First-principles data

* PuRu (Pm-3m, no. 221), +0.8% uniaxial strain along [110]: r2SCAN (remark: doubtful) lowest optical phonon at the zone centre (negative if imaginary) 127.8 cm⁻¹
* ordered CdS0.2Te0.8 (R3m, no. 160): r2SCAN lowest optical phonon at the zone centre (negative if imaginary) 21.32 cm⁻¹, mean lattice thermal conductivity at 300 K 3.765 W/(m K), lattice thermal conductivity across the c axis at 300 K 3.836 W/(m K), mean lattice thermal conductivity at 300 K with a single isotope of each element 3.811 W/(m K)